At the SevenNet-l3i5 (machine-learned potential) level, Al1 Ga1 Rh1 Ru1 Ta2 (Amm2) shows a conventional cell volume of 186.1 Å³, a number of formula units Z of 2 and a volume per atom of 15.51 Å³.
According to PET-OMat-S (machine-learned potential), Nb1 O8 Ti1 V2 (Pmmm) has a conventional cell volume of 132.8 Å³ and a number of formula units Z of 1.
At the GFN1-xTB (tight binding) level, GeSi7 (P-43m) shows a volume of the conventional unit cell of 178.3 Å³ and a number of atoms in the cell of 8.
According to rev-vdW-DF2, Pb1 S1 Se1 Zn1 (P-6m2) has a unit-cell volume of 235.0 Å³ and a number of atoms in the cell of 8.
At the DFT-r2SCAN level, Ba1 Co1 Cr1 P2 (I-4m2) shows a conventional cell volume of 192.8 Å³ and a number of formula units Z of 2.
At the DFT-r2SCAN level, Hf1 Mg2 O4 (C2/m) shows a unit-cell volume of 178.5 Å³, a number of formula units Z of 2 and a volume per atom of 12.75 Å³.
At the GFN1-xTB (tight binding) level, Ag1 Br3 (R-3m) shows a cell volume V (hexagonal axes, Z = 3) of 377.9 Å³.
According to SevenNet-0 (machine-learned potential), Bi1 O1 Pb4 Sb1 (I4mm) (remark: doubtful: it relaxed to a cell whose proportions differ from the given one's by over 8%) has a unit cell volume (14 atoms) of 420.3 Å³ and a volume per atom of 30.02 Å³.
At the r2SCAN+D4 level, Bi1 Nb1 O4 (C2/c) shows a unit-cell volume of 313.7 Å³ and a number of formula units Z of 4.
According to DFT-PBE, Br1 Nd1 Te1 (Pmmn) has a unit cell volume (Z = 2) of 252.5 Å³.
According to PET-OMat-S (machine-learned potential), Ag4 Au1 Bi1 (C2) has a cell volume V of 239.7 Å³ and a number of formula units Z of 2.
At the HSE03 level, Cu3 V1 (I4/mmm) shows a unit cell volume (8 atoms) of 97.24 Å³.
According to PET-OMat-S (machine-learned potential), Au9 In4 (P-43m) has a volume of the unit cell of 1013 Å³ and a number of formula units Z of 4.
At the DFT-r2SCAN level, Ag1 O3 Pa1 (Pnma) shows a cell volume of 294.2 Å³ and a number of atoms in the cell of 20.
According to DFT-PBEsol, Na3P2NO6 (Imm2) has a unit cell volume (Z = 2) of 353.7 Å³ and a volume per atom of 14.74 Å³.
According to TM, In1 S2 Y1 (R-3m) has a volume of the unit cell (hexagonal axes, Z = 3) of 299.7 Å³.
According to DFT-PBE, Hf1 Si1 (P6_3/mmc) has a cell volume (Z = 2) of 80.41 Å³.
At the DFT-r2SCAN level, Ti4CN2 (Cmcm) shows a volume of the conventional unit cell of 296.2 Å³ and a number of atoms in the cell of 28.
According to PET-OMAD-S (machine-learned potential), Cd1 Mg2 O4 Zn1 (R3m) has a cell volume V (hexagonal axes) of 248.0 Å³, a number of formula units Z of 3 and a volume per atom of 10.33 Å³.
At the r2SCAN+rVV10 level, As3 Bi1 Ga4 (P-43m) shows a cell volume of 196.6 Å³, a number of formula units Z of 1 and a volume per atom of 24.58 Å³.
According to DFT (LDA), Br6 Rb1 Sc1 Zn1 (P312) (remark: doubtful: it relaxed to a cell whose proportions differ from the given one's by over 8%) has a conventional cell volume of 264.4 Å³, a number of formula units Z of 1 and a volume per atom of 29.38 Å³.
According to DFT-r2SCAN, C1 Co1 Pa1 (P4_2/mmc) has a unit-cell volume of 90.78 Å³ and a number of atoms in the cell of 6.
At the DFT-HSE06 level, O2 Zr1 (P4_2/nmc) shows a cell volume of 66.96 Å³ and a number of formula units Z of 2.
At the DFT (LDA) level, Ge9 Pb1 (Imm2) shows a volume of the conventional unit cell of 487.9 Å³ and a number of atoms in the cell of 20.
At the rigid-ion Morse (force field) level, ZrTi3O8 (Cm) shows a unit cell volume of 309.2 Å³ and a number of formula units Z of 2.
According to DFT-r2SCAN, Au6 Li1 Pd1 (I4/mmm) has a unit cell volume (Z = 2) of 266.2 Å³.
At the PET-OMAD-S (machine-learned potential) level, Ge1 Ni6 Si1 (P4/mmm) shows a cell volume V of 85.09 Å³ and a number of formula units Z of 1.
According to PBEsol0, Ca1 Ge1 O4 Pb1 (Fdd2) has a unit cell volume of 815.7 Å³ and a number of formula units Z of 8.
At the r2SCAN+U level, F6 Pu1 Ra1 (R-3m) shows a unit cell volume (hexagonal axes) of 680.6 Å³ and a number of formula units Z of 3.
At the r2SCANh level, Au1 Ba1 Sb1 Sr1 (P4/nmm) shows a cell volume V (Z = 2) of 263.1 Å³.
According to DFT-r2SCAN, Fe1 Pt8 (I4/mmm) has a cell volume V of 270.4 Å³, a number of formula units Z of 2 and a volume per atom of 15.02 Å³.
According to r2SCAN+rVV10, Pt2 S2 Se4 Sn1 (C2/m) has a volume of the unit cell (18 atoms) of 399.2 Å³.